DFT results

[r2SCAN meta-GGA] NiVTe₂ (space group P3̄m1): cell volume (4 atoms) = 85.00 Å³